Calculated properties

| compound | space group | method | result |
|---|---|---|---|
| TiGeAs | P4/nmm | DFT-r2SCAN | resistivity × MFP, worst axis 52.2 ×10⁻¹⁶ Ω m² |
| TaZrHf2N4 | Pmm2 | PET-MAD-S 1.6 (machine-learned potential) | mean atomic volume 11.4 Å^3/atom |